When silver at the platinum position (Ag_Pt) (12-fold site) in Sc2Pt3CuSi4 [P-4m2] (1 in every 12 substituted) is calculated with r²SCAN, the substitutional energy is 2.06 eV. When Ca3Sn2O7 [Cmc2_1] is calculated with r²SCAN, the modulus of rigidity (G) is 71.0 GPa, the E is 183 GPa, the Poisson's ratio ν is 0.29, the calculated density is 4.99 g/cm3, the bulk modulus B is 147 GPa and the universal elastic anisotropy (A_U) is 0.04.